According to PET-OMAD-S (machine-learned potential), orthorhombic HfTiSi4 in Amm2 has a unit cell volume (12 atoms) of 178.9 Å³.

At the hybrid DFT (HSE06) level, monoclinic LiLa2NbO6 in P21/c shows a unit cell volume (20 atoms) of 257.1 Å³ and a volume per atom of 12.86 Å³.

At the DFT (PBEsol) level, tetragonal ZrPt5Sb in P4/mmm shows a unit cell volume of 121.9 Å³ and a number of atoms in the cell of 7.

At the PET-OMat-S (machine-learned potential) level, CoCuAl3 in P3m1 shows a unit cell volume (5 atoms) of 71.06 Å³ and a volume per atom of 14.21 Å³.